Computed values

Au8 Cu1 Mn3 [C2/m] by HSE => cell volume V 406.2 Å³, number of atoms in the cell 24
Co2 Ni2 Ru3 [Cm] by MACE-MPA-0 (machine-learned potential) => cell volume V (Z = 2) 173.0 Å³
Pt1 Si1 Ti1 [P6̄2m] by rev-vdW-DF2 => cell volume V 134.5 Å³, number of formula units Z 3, volume per atom 14.94 Å³
Al4 Ti3 [I4/mmm] by AM05 => cell volume V (14 atoms) 223.3 Å³
W2RuPt [I4/mmm] by r2SCAN+SOC => cell volume V 119.5 Å³, number of formula units Z 2, volume per atom 14.94 Å³
Ag2 Au1 In1 [Imm2] by GGA-PBEsol => cell volume V (Z = 4) 284.3 Å³
In1 Pd3 Sr2 [R3̄m] by MACE-MPA-0 (machine-learned potential) => cell volume V (hexagonal axes) 405.7 Å³, number of atoms in the cell 18
Ti3C [Immm] by r²SCAN => cell volume V 116.8 Å³, number of atoms in the cell 8
Ga1 N4 Sc1 Y2 [Cmmm] by DFT-LDA => cell volume V 197.7 Å³, number of atoms in the cell 16
SrO [P-6m2] by r²SCAN => cell volume V (Z = 1) 33.84 Å³, volume per atom 16.92 Å³
MgZn5STe3Se2 [Pm] by r²SCAN => cell volume V (12 atoms) 307.3 Å³
Mo1 Si4 Ta1 V2 [Pmm2] by GGA-PBEsol => cell volume V 111.7 Å³, number of formula units Z 1
Br6 C16 Pd1 Rb4 [Cm] by r2SCAN+rVV10 => cell volume V (108 atoms) 2095 Å³
Ag1 Ti1 Zr2 [Cmmm] by PET-MAD-S 1.6 (machine-learned potential) => cell volume V 162.9 Å³, number of formula units Z 2, volume per atom 20.36 Å³
Ca8La8Co7MnNb8O48 [P1] by r2SCAN+U => cell volume V (80 atoms) 996.8 Å³, volume per atom 12.46 Å³
Ba4 C7 [P2₁2₁2₁] by r2SCAN+rVV10 => cell volume V (Z = 4) 925.3 Å³
FeCr2O4 [Fd-3m] by LAK => cell volume V 603.1 Å³, number of formula units Z 8
C2 Ge1 Zn1 Zr4 [P6̄m2] by r²SCAN => cell volume V 134.6 Å³, number of atoms in the cell 8
Cu2 In1 Mg3 [P4/mmm] by MACE-MPA-0 (machine-learned potential) => cell volume V (Z = 1) 108.5 Å³
ordered HgSe₀.₈₇₅S₀.₁₂₅ [F4̄3m] by r²SCAN => cell volume V (64 atoms) 1862 Å³
Cr1 Gd1 O6 Te1 [P3̄1c] by r²SCAN => cell volume V (Z = 2) 225.5 Å³
Mg1 S1 [F4̄3m] by GGA-PBE => cell volume V 184.9 Å³, number of atoms in the cell 8
Ca1 Lu24 O48 Sr11 [Imm2] by r²SCAN => cell volume V (Z = 2) 2355 Å³
Al2 As3 Ga2 Sb1 [C2] by DFT-LDA => cell volume V 378.1 Å³, number of formula units Z 2, volume per atom 23.63 Å³